Computed values

In₄AuPtSc₆ [I4/mmm] / SG4 / conventional cell volume: 494.7 Å³ / number of formula units Z: 2
ordered AlAs₀.₅Sb₀.₅ [R3m] / DFT (PBE) / conventional cell volume (hexagonal axes, 12 atoms): 321.9 Å³ / volume per atom: 26.82 Å³
β-SrCN₂ / rev-vdW-DF2 / conventional cell volume (hexagonal axes): 208.9 Å³ / number of atoms in the cell: 12
Al₂BaS₄ [I422] / hybrid DFT (HSE06) / conventional cell volume (14 atoms): 359.9 Å³